Simulation summary

r²SCAN+rVV10 shifted to the HSE06 gap run on C₁₀H₁₄O₄ [C2, monoclinic] finished: E_onset (direct absorption, α = 1/μm) = 7.72 eV, calculated absorption threshold measured from the band-gap energy = 0.14 eV, E_onset (direct absorption, α = 10/μm) = 8.53 eV, optical absorption coefficient for vertical transitions at a wavelength of 589 nm = 0.00 per μm, ideal solar conversion efficiency of a 0.5 micron thick PV cell without phonon-assisted absorption = 0.0 %